Calculated properties

Within DFT-PBEsol, Cd$_6$S$_5$Se (space group C2/m, no. 12) is found to have a volume of the unit cell of 482.2 Å³, a number of formula units Z of 2 and a volume per atom of 20.09 Å³.
Within r²SCAN+rVV10, SbTe$_2$ (space group P-3m1, no. 164) is found to have a volume of the unit cell of 94.80 Å³ and a number of formula units Z of 1.
ZnSnS$_2$ (space group P-3m1, no. 164) was studied in PET-OMat-S (machine-learned potential), where its volume of the unit cell equals 83.12 Å³, its number of formula units Z equals 1 and its volume per atom equals 20.78 Å³.
rock-salt HfN (space group Fm-3m) was studied in SevenNet-l3i5 (machine-learned potential), where its volume of the unit cell equals 93.40 Å³ and its number of formula units Z equals 4.
NbVN2 (space group Fdd2) was studied in vdW-DF, where its volume of the unit cell equals 653.5 Å³ and its number of formula units Z equals 16.
Within DFT-r2SCAN, CaNbO$_4$H (space group P2$_1$, no. 4) is found to have a volume of the unit cell (Z = 2) of 161.1 Å³.
Within PET-MAD-S 1.6 (machine-learned potential), Al$_3$GaN$_4$ (space group Cc, no. 9) is found to have a volume of the unit cell (32 atoms) of 341.1 Å³.
AgY (space group R-3m, no. 166) was studied in DFT-r2SCAN, where its volume of the unit cell (hexagonal axes, Z = 3) equals 142.9 Å³.